DFT results

Within r2SCAN+rVV10, rhombohedral BaSrPtAl [R3m] is found to have an interband ε2 (0.5 eV) of 62, an interband ε2 (0.75 eV) of 44, an interband ε2 (1 eV) of 26, an interband ε2 (1.25 eV) of 19, an interband ε2 (1.5 eV) of 15 and an interband ε2 (2 eV) of 8.4.

Within r2SCAN, orthorhombic Y6Ru5Au [Immm] is found to have an interband ε2 (3 eV) of 10 and an interband ε2 (5 eV) of 8.4.

orthorhombic MoPt3 [Pmmn] was studied in r2SCAN, where its interband ε2 (3 eV) equals 29 and its interband ε2 (5 eV) equals 8.4.

Within r2SCAN, RhGa3 [Cmcm] is found to have an interband ε2 (0.5 eV) of 13, an interband ε2 (0.75 eV) of 19, an interband ε2 (1 eV) of 27, an interband ε2 (1.25 eV) of 25, an interband ε2 (1.5 eV) of 34 and an interband ε2 (2 eV) of 21.